compound & symmetry & theory & unit cell volume [Å³] & number of formula units Z \\
\hline
Pb5Se3Te2 & Immm & DFT-r2SCAN & 632.8 & 2 \\